First-principles data

orthorhombic Ca2PtZn (#38); r2SCAN; density of states at the Fermi level with spin-orbit coupling: 0.55 per eV per atom; cohesion energy calculated with SO coupling: 3.37 eV/atom
orthorhombic CuIn2Sc (#63); r2SCAN; computed VBM–CBM gap: 0.0 eV
tetragonal C3Os2Ta3 (#139); r2SCAN; elastic shear modulus: 203.8 GPa; E: 510 GPa
orthorhombic Ca2GaSn (#38); r2SCAN; dip position in the reflection spectrum: 550 nm; R at the reflectance dip: 42 %